## tetragonal Sc2MnNi9 (space group P4/mmm)
r2SCAN results
magnetic moment on the scandium atom: -0.12 μ_B
magnetic moment on the manganese atom: 3.62 μ_B

## orthorhombic AgCuRuO4 (space group Imma)
r2SCAN results
magnetic moment on the silver atom: 0.08 μ_B
magnetic moment on the copper atom: -0.46 μ_B
magnetic moment on the ruthenium atom: 1.43 μ_B

## rhombohedral Zr2Co3Ni (space group R-3m)
r2SCAN results
magnetic moment on the zirconium atom: -0.28 μ_B
magnetic moment on the cobalt atom: 1.55 μ_B
magnetic moment on the nickel atom: -0.09 μ_B

## hexagonal Ti2Fe3Ga (space group P6_3/mmc)
r2SCAN results
magnetic moment on the titanium atom: -1.02 μ_B
magnetic moment on the iron atom: 2.23 μ_B
magnetic moment on the gallium atom: -0.05 μ_B